Task: estimate the r2SCAN result for monoclinic Sn2OF5 [C2/m, No. 12].
Answer: 1D RMS atomic displacement (O, 0 K) 5.6 pm, 1D RMS atomic displacement (O, 300 K) 9.9 pm, 1D RMS atomic displacement (F, 0 K) 7.0 pm, 1D RMS atomic displacement (F, 300 K) 13.9 pm, 1D RMS atomic displacement (Sn, 0 K) 3.6 pm and 1D RMS atomic displacement (Sn, 300 K) 9.3 pm

Task: estimate the r2SCAN result for orthorhombic CuSm2CsSe4 [Cmcm, No. 63].
Answer: 1D RMS atomic displacement (Sm, 0 K) 3.7 pm and 1D RMS atomic displacement (Sm, 300 K) 9.6 pm